According to MACE-MPA-0 (machine-learned potential), TiTa$_{4}$ (Fmmm) has a polycrystalline shear modulus in the Voigt-Reuss-Hill approximation of 27.25 GPa, a modulus of elasticity (Hill average) of 77.48 GPa, a Poisson's ratio from the Hill-averaged bulk and shear moduli of 0.422, a longitudinal sound velocity v$_{l}$ (polycrystalline) of 3.762 km s⁻¹, an isotropic aggregate V$_{S}$ of 1.383 km s⁻¹ and an elastic-constant Debye temperature T$_{D}$ of 178.4 K.
At the r²SCAN + SOC level, conduction-band electrons in In$_{2}$SeS$_{2}$ (P$\bar{3}$m1) (remark: The undoped crystal's own electrons and holes change the coefficient by 10 μV/K or more up to 10¹⁸ per cm³ at 600 K and up to 10¹⁹ at 900 K, and the second set's often at heavier doping and lower temperature too. Those values hang on the gap, and on giving electrons and holes the same relaxation time. r2SCAN usually makes a gap too narrow. HSE06 gives these bands a gap of 1.02 eV) shows a largest ratio of power factor to scattering time at 300 K of 7.5 ×10¹⁰ W/(m K² s), a largest ratio of power factor to scattering time at 600 K of 20 ×10¹⁰ W/(m K² s) and a largest ratio of power factor to scattering time at 900 K of 37 ×10¹⁰ W/(m K² s).
According to r²SCAN+rVV10, NaCrGeS$_{3}$ (P2$_{1}$/m) has an atomic volume of 20 Å^3/atom.
According to DFT-HSE06, ZnSeF (C2) (+0.8% biaxial strain in the (001) plane) has a lowest Γ-point phonon frequency excluding acoustic modes (imaginary reported as negative) of 62.90 cm^-1.
At the vdW-DF level, LiCuSe (P$\bar{6}$m2) shows a lowest Γ-point phonon frequency excluding acoustic modes (imaginary reported as negative) of 50.89 cm^-1.
According to DFT-r2SCAN, YSeF (R-3m) has an energy spacing of the two uppermost valence bands of 0.00 eV.
At the DFT-r2SCAN level, RhP$_{3}$O$_{9}$ (P$\bar{1}$) shows a single-crystal elastic constant C11 of 83.1 GPa, a single-crystal elastic constant C12 of 9.8 GPa, a single-crystal elastic constant C13 of 21.0 GPa, a single-crystal elastic constant C22 of 48.4 GPa, a single-crystal elastic constant C23 of 3.6 GPa and a single-crystal elastic constant C33 of 72.9 GPa.
According to r²SCAN+rVV10, ordered Cs$_{0.5}$Rb$_{0.5}$Cl$_{3}$ (P2/m) has an atomic volume of 29 Å^3/atom.
According to rev-vdW-DF2, TiReS4 (P-3m1) (at 1 GPa) has a volume change of -2.168 %.
According to DFT-r2SCAN, iron digermanide (C2/m) has a Bader volume averaged over Fe sites of 11.8 Å^3 and a Bader volume averaged over Ge sites of 16.1 Å^3.
According to PBEsol+DMFT, Zr$_{2}$Ti$_{2}$B$_{3}$ (C2/m) has a largest screened d-shell local moment in the paramagnetic phase of 0.160 μB, a largest instantaneous d-electron local moment of 1.547 μB and a mass enhancement m*/m of 1.087.
At the HSE06+BSE level, aluminium niobate (F$\bar{4}$3m) (at 6 gigapascals) (remark: doubtful: the reference from which the result counts may be unsound) shows a lowest direct exciton binding energy of 2.732 eV.
According to DFT-r2SCAN, Ho$_{5}$Ni$_{2}$Bi (I4/mcm) has an atomic volume of 24 Å^3/atom.
At the DFT-r2SCAN level, Ca$_{4}$NF$_{5}$ (Immm) shows a bulk modulus of 72 GPa.
At the r²SCAN+rVV10 level, Na$_{3}$Sm$_{2}$TbTe$_{6}$ (C2/m) (remark: 4f levels left out) shows an energy above hull (E$_{hull}$) of 0.0 meV atom⁻¹, a density of 5.64 g/cc and a formation energy per atom including spin-orbit coupling of -1.564 eV/atom.
At the SevenNet-0 (machine-learned potential) level, Hf$_{4}$InGaN$_{2}$ (P$\bar{6}$m2) shows a polycrystalline shear modulus in the Voigt-Reuss-Hill approximation of 48.10 GPa, a modulus of elasticity (Hill average) of 130.0 GPa, an elastic modulus C$_{11}$ of 219.9 GPa, an elastic modulus C$_{12}$ of 102.1 GPa, an elastic modulus C$_{13}$ of 118.8 GPa and an elastic modulus C$_{33}$ of 191.9 GPa.